Calculated properties

r²SCAN gives BaWF8 (No. 14) a volume of the unit cell of 603.6 Å³ and a number of formula units Z of 4.

GAM predicts that Mo2SnPbO8 (No. 4) has a volume of the unit cell of 442.6 Å³ and a number of formula units Z of 2.

GGA-PBEsol gives Cs2KLi3Se3O12 (No. 44) a volume of the unit cell (42 atoms) of 798.3 Å³.

r²SCAN gives CrB-type NiB a volume of the unit cell (Z = 4) of 63.19 Å³ and a volume per atom of 7.899 Å³.

GGA-PBE gives BaSrIn2O5 (Cc) a volume of the unit cell of 604.4 Å³, a number of atoms in the cell of 36 and a volume per atom of 16.79 Å³.

r2SCAN+rVV10 predicts that MoIn31Sn16S16 (No. 3) has a volume of the unit cell (64 atoms) of 1932 Å³.

EAM (force field) gives Fe2Co2Ni (No. 160) a volume of the unit cell (hexagonal axes, 15 atoms) of 169.4 Å³.

Tersoff (force field) gives SiGe (No. 4) a volume of the unit cell of 237.8 Å³ and a number of formula units Z of 6.